First-principles data

[PBEsol with the coupling to phonons] ZnTh₂Si₃ in P-6m2: Sommerfeld constant γ = 10.61 mJ/(mol K²)
[PBEsol with the coupling to phonons] Al₆TiZr in Fm-3m: Sommerfeld constant γ = 12.60 mJ/(mol K²)
[PBEsol with the coupling to phonons] RhS2 in Pa-3: Sommerfeld constant γ = 12.94 mJ/(mol K²)
[PBEsol with the coupling to phonons] MoTc2PH2 in P-6m2: Sommerfeld constant γ = 8.19 mJ/(mol K²)
[PBEsol with the coupling to phonons] NbTi₂B₂ in P4/mbm: Sommerfeld constant γ = 12.94 mJ/(mol K²)
[PBEsol with the coupling to phonons] CuPdH in P4/mmm: Sommerfeld constant γ = 1.52 mJ/(mol K²)
[PBEsol with the coupling to phonons] tungsten aluminum boride in Cmcm: Sommerfeld constant γ = 1.73 mJ/(mol K²)
[PBEsol with the coupling to phonons] Zr₂PH₂ in P-3m1: Sommerfeld constant γ = 5.34 mJ/(mol K²)